DFT results

In3AsO7 [C2221] by r2SCAN -> electron effective mass m* 0.21 m0
Al3NP2 [P63mc] by r2SCAN -> electron effective mass m* 0.21 m0
NaBaCdSb [F-43m] by PBEsol -> electron effective mass m* 0.16 m0
pyrochlore Ca2Ta2O7, -1.6% uniaxial deformation along [111] by HSE06 -> electron effective mass m* 0.69 m0
RbScGa2Cl6 [R3] by r²SCAN+rVV10 -> electron effective mass m* 8.70 m0
Mg3P2 [Ia-3] by r2SCAN -> electron effective mass m* 0.34 m0
CsSr2TaO5 [Immm] by r2SCAN -> electron effective mass m* 1.50 m0
YAgSe2 [C2/m], +3% biaxial strain in the (100) plane, other dimensions held by PBEsol -> electron effective mass m* 0.18 m0
Hg2PO3F [Ibam] by r2SCAN -> electron effective mass m* 0.39 m0
C9H14O2 [P21] by r²SCAN+rVV10 -> electron effective mass m* 7.30 m0
Y2SnTe4 [Cm], at 1 GPa by TASK (remark: doubtful) -> electron effective mass m* 0.43 m0
C10H14MgN4O8 [P-1] by LDA (remark: doubtful) -> electron effective mass m* 2.70 m0
C10H9BrN4S [P-1] by r²SCAN+rVV10 -> electron effective mass m* 4.40 m0
AuS2Cl [C2221] by rev-vdW-DF2 -> electron effective mass m* 0.45 m0
MgInVO4 [P41] by r²SCAN+U -> electron effective mass m* 28.00 m0
Na2Mg2AsP [P4mm] by r2SCAN -> electron effective mass m* 0.23 m0